crystal & space group & method & result \\
\hline
SrMgLa2 & Pmm2 & MS0 & conventional cell volume 147.0 Å³; number of formula units Z 1 \\
HfSc2B6 & P6/mmm & OFR2 & volume of the unit cell (9 atoms) 89.47 Å³ \\